* Sr₂ScInTe₅ [Cmc2₁, No. 36]: r²SCAN+rVV10 unit cell volume (36 atoms) 1184 Å³, volume per atom 32.90 Å³
* Ga₅AlAs₆ [P3m1, No. 156]: PET-OMAD-S (machine-learned potential) conventional cell volume (Z = 1) 273.1 Å³, volume per atom 22.75 Å³